DFT results

At the PBE0@PBE level, rhombohedral As2BGa in R3m (+2.4% biaxial strain in the (0001) plane) shows a calculated band gap E_g of 1.5 eV.